{"formula": "Ti-Cu-In-Pb compound Ti6Cu4In3Pb3", "sg": "Amm2, orthorhombic", "xc": "r²SCAN", "unit cell volume (Z = 2) [Å³]": 571.9}
{"formula": "bismuth arsenide Bi17As2", "sg": "R3m, rhombohedral", "xc": "r2SCAN+rVV10", "unit cell volume (hexagonal axes) [Å³]": 3865, "number of atoms in the cell": 114}
{"formula": "tungsten arsenide W7As2", "sg": "I4/mmm, tetragonal", "xc": "r²SCAN", "unit cell volume [Å³]": 304.0, "number of atoms in the cell": 18}
{"formula": "WSiC2", "sg": "P63mc, hexagonal", "xc": "GGA-PBEsol", "unit cell volume (Z = 2) [Å³]": 92.38, "volume per atom [Å³]": 11.55}
{"formula": "zinc aluminum gallium selenide Zn2AlGa3Se8", "sg": "R-3m, rhombohedral", "xc": "HSE", "unit cell volume (hexagonal axes) [Å³]": 912.6, "number of formula units Z": 3}
{"formula": "hafnium zirconium vanadium nitride Hf3Zr2VN6", "sg": "P3m1, trigonal", "xc": "r²SCAN", "unit cell volume [Å³]": 135.4, "number of atoms in the cell": 12, "volume per atom [Å³]": 11.29}
{"formula": "Zn4HgSeTe4", "sg": "R3m, rhombohedral", "xc": "PET-OMat-S+D3(BJ) (machine-learned potential)", "unit cell volume (hexagonal axes) [Å³]": 851.1, "number of atoms in the cell": 30}
{"formula": "zirconium vanadium nickel silicide ZrVNiSi3", "sg": "Amm2, orthorhombic", "xc": "MACE-MPA-0 (machine-learned potential)", "unit cell volume (Z = 2) [Å³]": 172.4, "volume per atom [Å³]": 14.37}
{"formula": "tungsten germanide W3Ge2", "sg": "I4/mmm, tetragonal", "xc": "r²SCAN", "unit cell volume [Å³]": 459.3, "number of formula units Z": 6}
{"formula": "GaB2AsSb2", "sg": "Imm2", "xc": "PET-OMat-S (machine-learned potential)", "unit cell volume [Å³]": 240.0, "number of formula units Z": 2}
{"formula": "SiC2F5", "sg": "P-1", "xc": "r2SCAN+rVV10", "unit cell volume (Z = 8) [Å³]": 881.9}
{"formula": "Ti-Cu-Ag compound Ti2CuAg3", "sg": "P-6m2, hexagonal", "xc": "TM", "unit cell volume [Å³]": 94.55, "number of atoms in the cell": 6}
{"formula": "titanium tin oxide Ti2SnO6", "sg": "C2/c, monoclinic", "xc": "r²SCAN", "unit cell volume [Å³]": 400.3, "number of formula units Z": 4}
{"formula": "bismuth titanium oxide Bi4Ti3O12", "sg": "R-3, rhombohedral", "xc": "r²SCAN", "unit cell volume (hexagonal axes) [Å³]": 688.0, "number of formula units Z": 3}
{"formula": "Bi2YLiNaCs", "sg": "Pbcm, orthorhombic", "xc": "r²SCAN", "unit cell volume [Å³]": 896.2, "number of atoms in the cell": 24, "volume per atom [Å³]": 37.34}
{"formula": "Hg2Zn3S4Se", "sg": "Imm2", "xc": "PET-OMat-S (machine-learned potential)", "unit cell volume [Å³]": 467.7, "number of formula units Z": 2}
{"formula": "BaCaPt2N2", "sg": "P-4m2", "xc": "MS-PBEl", "unit cell volume [Å³]": 114.4, "number of atoms in the cell": 6}
{"formula": "scandium gold oxide ScAuO2", "sg": "P63/mmc, hexagonal", "xc": "PET-OMat-S (machine-learned potential)", "unit cell volume [Å³]": 113.6, "number of formula units Z": 2, "volume per atom [Å³]": 14.20}
{"formula": "SbP5", "sg": "Cm, monoclinic", "xc": "PET-MAD-S 1.6+D3(BJ) (machine-learned potential)", "unit cell volume (Z = 2) [Å³]": 256.4}
{"formula": "Ni-Ta-Al compound Ni2TaAl", "sg": "Fm-3m, cubic", "xc": "r2SCAN+rVV10", "unit cell volume [Å³]": 207.5, "number of formula units Z": 4, "volume per atom [Å³]": 12.97}
{"formula": "MoNbSe2Te2", "sg": "P-6m2, hexagonal", "xc": "optB88-vdW", "unit cell volume [Å³]": 150.4, "number of formula units Z": 1}
{"formula": "barium molybdenum oxide BaMo2O6", "sg": "C2/c, monoclinic", "xc": "r2SCAN+rVV10", "unit cell volume [Å³]": 460.4, "number of formula units Z": 4}
{"formula": "Ti-Mo-Al compound TiMoAl4", "sg": "F222, orthorhombic", "xc": "EAM (force field)", "unit cell volume [Å³]": 411.3, "number of formula units Z": 4}
{"formula": "barium lead bromide BaPb2Br6", "sg": "P-31m, trigonal", "xc": "r2SCAN+rVV10", "unit cell volume (Z = 1) [Å³]": 349.1}